First-principles data

When Sn_Zn in a-InGaZnO4 (site-averaged) is calculated with HSE06 (remark: this method failed its lab check; a learned potential made the glass; often metastable), the ε(2+/0) − E_v is 2.71 eV and the E_c − ε(2+/0) is -0.04 eV.

We ran HSE06 on V_Cd in CsCdBr3 (cesium cadmium bromide) (P6_3/mmc, no. 194) and found that its ε(0/2-) − E_v is 1.24 eV and its E_c − ε(0/2-) is 2.88 eV.

We ran HSE06 on H_i in B3 zinc oxide and found that its ε(+/0) − E_v is 2.37 eV and its E_c − ε(+/0) is 0.03 eV. Measurements on ZnO (P63mc) find a defect level below the conduction band of 37 meV (for H, donor, interstitial) and a defect level below the conduction band of 53 meV (for H, donor, bond-centred interstitial).

We ran HSE06 on N_S in 1T-hafnium disulfide and found that its ε(0/-) − E_v is 0.03 eV and its E_c − ε(0/-) is 1.85 eV.

We ran r2SCAN with HSE06 band edges on S_Ge in zinc blende Ge0.5Si0.5 (F-43m, no. 216) (remark: further charges may be stable) and found that its ε(2+/+) − E_v is 0.25 eV, its E_c − ε(2+/+) is 0.85 eV, its ε(+/0) − E_v is 0.73 eV and its E_c − ε(+/0) is 0.37 eV.

We ran HSE06 on Mg_Al in BaAl(BO3)F2 (BABF) (P-62c, no. 190) and found that its ε(0/-) − E_v is 1.21 eV and its E_c − ε(0/-) is 7.10 eV.

When F_Te in CdAg2GeTeSe3 (Cm, no. 8) is calculated with r2SCAN+rVV10 with HSE06 band edges (remark: further charges may be stable), the ε(+/-) − E_v is 0.61 eV and the E_c − ε(+/-) is 0.08 eV.

We ran HSE06 on B_i in a-Nb2O5 (site-averaged) (remark: this method failed its lab check; a learned potential made the glass; the carrier often lies away from the defect) and found that its ε(3+/2+) − E_v is 3.74 eV and its E_c − ε(3+/2+) is 0.57 eV.